According to DFT (PBEsol), the As_{Zn} defect in zinc metasilicate [Ibam] (on 1 of 8 sublattice sites) has an a of 9.431 Å, a lattice parameter b of 10.52 Å, a c-axis lattice parameter of 5.430 Å, a mean dopant-site bond length (CN = 4) of 2.159 Å and a ΔV/V (per-atom volumes) of -4.066 %.
At the DFT (PBEsol) level, intermetallic Ca₂PdPt₅Al₄ [Cmmm] shows an a of 5.556 Å, a lattice parameter b of 9.620 Å, a c-axis lattice parameter of 7.820 Å, a crystal density of 10.09 g/cm3 and a mean NN distance of 2.639 Å.
At the DFT (r2SCAN) level, TaNb₃AsP₃ [Cm] (at 10 GPa) shows an a of 11.74 Å, a lattice parameter b of 3.309 Å, a c-axis lattice parameter of 6.668 Å, a crystal density of 8.386 g/cm3, a mean NN distance of 2.506 Å and a minimum first-shell distance around As of 2.562 Å.
According to r²SCAN+D3(BJ), tellurium disulfide [C2] (+3.6% isotropic strain within the (100) plane) (remark: doubtful: two programs disagree under rev-vdW-DF2) has an a of 7.484 Å and a lattice parameter b of 4.335 Å.